crystal	symmetry	method	remark	result
P2O5	Fdd2	SevenNet-l3i5+D3(BJ) (machine-learned potential)	-	cell volume V 704.4 Å³; number of atoms in the cell 56
Sn4S5Se3	Cm	PBE+D3(BJ)	-	unit cell volume 567.9 Å³; number of formula units Z 2
PtAlGe	F-43m	MS-B86bl	doubtful: the cell may not be fully relaxed	unit cell volume 209.9 Å³; number of atoms in the cell 12
epsilon-Ti2N	P42/mnm	GGA-PBEsol	-	cell volume 72.75 Å³; number of formula units Z 2
CaLaO2	P-3m1	r2SCAN meta-GGA	-	conventional cell volume (36 atoms) 557.3 Å³; volume per atom 15.48 Å³
CsIrS2	P63/mmc	optB88-vdW	-	unit cell volume 182.7 Å³; number of formula units Z 2
AgSb2AlS5	P3m1	rev-vdW-DF2	-	conventional cell volume (Z = 1) 187.8 Å³
PtAg	Pm-3m	BEEF-vdW	-	unit cell volume 34.33 Å³; number of formula units Z 1
CaPb4Te5	I4/m	r2SCAN meta-GGA	-	volume of the unit cell 691.3 Å³; number of formula units Z 2
Ga3AlN4	P3m1	GGA-PBEsol	-	unit-cell volume 89.12 Å³; number of formula units Z 1
Li3PS4	I-42m	PET-OMAD-S (machine-learned potential)	-	volume of the conventional unit cell 305.7 Å³; number of formula units Z 2; volume per atom 19.10 Å³
SrPtCl6	R-3m	PET-OMat-S+D3(BJ) (machine-learned potential)	-	cell volume (hexagonal axes, 24 atoms) 619.3 Å³
CaZn2TeO6	R3	SevenNet-0 (machine-learned potential)	-	unit-cell volume (hexagonal axes, Z = 3) 368.0 Å³
VAlB	Cmcm	GGA-PBEsol	-	cell volume V (12 atoms) 129.2 Å³
NbW2AgAl5	C2	r2SCAN meta-GGA	-	cell volume V 286.8 Å³; number of formula units Z 2
Co2ZnSi	Cmmm	MACE-MPA-0 (machine-learned potential)	-	unit cell volume 89.84 Å³; number of formula units Z 2
Y4ZrNbZn6	C2/m	SG4	-	volume of the conventional unit cell 476.8 Å³; number of atoms in the cell 24
CoNi2Si6	P-3m1	SevenNet-0 (machine-learned potential)	-	volume of the conventional unit cell 118.8 Å³; number of atoms in the cell 9
LiZrPd2	P4/mmm	r2SCAN meta-GGA	-	cell volume (4 atoms) 65.04 Å³
SiO2	P6222	DFT-LDA	-	cell volume V (9 atoms) 122.7 Å³; volume per atom 13.63 Å³
Y5C8Cl2	C2/m	GGA-PBE	-	conventional cell volume 517.8 Å³; number of atoms in the cell 30; volume per atom 17.26 Å³
Ca2Ni12As7	P-6	GGA-PBE	-	unit cell volume 292.5 Å³; number of atoms in the cell 21
CdZrF6	Fm-3m	HSE06 hybrid DFT	-	volume of the conventional unit cell (32 atoms) 609.9 Å³; volume per atom 19.06 Å³
ZrHf2S6	P-31m	SevenNet-0+D3(BJ) (machine-learned potential)	-	cell volume (Z = 1) 194.1 Å³
Ba2VInAl2S8	P-42m	GGA-PBEsol	-	unit cell volume (Z = 1) 362.5 Å³
Sn4GeTe4Se	R3m	r²SCAN+rVV10	-	unit cell volume (hexagonal axes, 30 atoms) 899.7 Å³; volume per atom 29.99 Å³
rocksalt SnSe	Fm-3m	AM05	-	volume of the conventional unit cell (8 atoms) 211.4 Å³
YGa2AlN4	C2/m	r2SCAN meta-GGA	-	unit-cell volume (Z = 2) 174.0 Å³
Hf3NbC4	Pmmm	r²SCAN-L	-	unit cell volume 97.12 Å³; number of formula units Z 1
CeN	P63mc	r2SCAN meta-GGA	-	unit cell volume 78.68 Å³; number of formula units Z 2
Cd2ICl5	C2	GGA-PBEsol	-	volume of the conventional unit cell 560.2 Å³; number of formula units Z 2; volume per atom 35.01 Å³
SrMnGe3	P63/mmc	GGA-PBE	-	cell volume V (10 atoms) 196.3 Å³